Simulation summary

ScSeS (P-1) | DFT-LDA | formation enthalpy -1.71 eV atom⁻¹